| formula | symmetry | theory | result | expt. |
|---|---|---|---|---|
| Sn₄AlPd₃Sr₂ | #115 | r²SCAN | reflectivity at 450 nm 45 %; reflectivity at 550 nm 45 %; reflectivity at 633 nm 53 %; reflectivity at 650 nm 53 % | - |
| Hg₂Y | #191 | r²SCAN | heat of formation -0.5 eV per atom | - |
| 1T-TaSe2 | P-3m1 | HSEsol | calculated bandgap 0.0 eV | TaSe2 (2H, P63/mmc): band gap 0 eV (a metal, no gap) |
| Cu₂CaS₂ | #164 | SCAN | calculated bandgap 1.5 eV | - |
| Ga₄AgNiPt₂ | #6 | GGA-PBEsol | frequency of the lowest Γ-point optical mode (negative values denote imaginary frequencies) 67.29 1/cm | - |
| ordered In₀.₄Al₀.₆P₀.₈Sb₀.₂ | #8 | MACE-MPA-0 (machine-learned potential) | volume 24 A^3/atom | - |
| Al₆ThY | #187 | r²SCAN | volume 21 A^3/atom | - |
| GaBaF₅ | #15 | r²SCAN | energy above the convex hull 82 meV/atom; cohesive energy 4.77 eV per atom; density 4.12 g/cm^3 | - |
| Ca3PtAl3Si2 | P-62m | r²SCAN | average imaginary part of the interband relative permittivity (800–2500 nm) 14 | - |
| NpAuN | #129 | r²SCAN | nearest-neighbour Np–N distance 2.24 angstrom; closest Au–Au contact distance 3.01 angstrom | - |
| In₂BaTe₄ | #87 | r2SCAN+rVV10 | Ba 5p orbital occupancy per atom 6.0; centre of gravity of the occupied Ba 5p states with respect to the top of the valence band -13.51 eV; In 5s orbital occupancy per atom 1.1; centre of gravity of the occupied In 5s states with respect to the top of the valence band -5.56 eV; In 5p orbital occupancy per atom 1.8; Te 5s orbital occupancy per atom 1.8 | - |
| NpCa₂K₃O₆ | #12 | r2SCAN+U | energy separation between the spin-up and spin-down valence band maxima 1.55 eV; width of the fully spin-polarized energy window above the CBM 0.54 eV | - |